DFT results

Ba7Zr(BO3)6 (space group R-3), potassium on the barium site (KBa), 18f site at (0.04, 0.47, 0.31) | r2SCAN with HSE06 band edges (remark: further charges may be stable) | zero-phonon energy for electron capture at a centre of charge 0: 4.32 eV | relaxation energy for electron capture in charge state 0: 1.25 eV | mean phonon energy ħω for electron capture at q = 0: 80 meV | lower-bound estimate of the Huang–Rhys parameter S for electron trapping in charge state 0: 15.5 | classical energy barrier to non-radiative electron capture by the defect in charge state 0: 1.89 eV | PL peak position for radiative electron capture by the 0 charge state: 3.07 eV
Ti4CoN2 (space group Cmcm) | r2SCAN meta-GGA | Ti 3d projected DOS at the Fermi level (states/eV per Ti atom): 0.51 | Co 3d projected DOS at the Fermi level (states/eV per Co atom): 0.57 | N 2p projected DOS at the Fermi level (states/eV per N atom): 0.054
LiGaWMo2O8 (space group Cmc21) | r2SCAN with the gap of HSE06, with independent particles | imaginary refractive index k of the film at 633 nm: 0.00 | optical constant n of the film at a wavelength of 633 nm: 2.55
Co2IrAl3 (space group P4/mmm) | MACE-MPA-0 (machine-learned potential) | Hill-averaged shear modulus G_H: 115.5 GPa | polycrystalline Young's modulus (Hill): 292.8 GPa | second-order elastic constant C11: 343.8 GPa | second-order elastic constant C12: 138.7 GPa | second-order elastic constant C13: 151.3 GPa | second-order elastic constant C33: 321.7 GPa